Calculated properties

Formula & Symmetry & Functional & Calculated band gap [eV] \\
\hline
KTi2PbO6 & C2/c & DFT (LDA) & 0.00 \\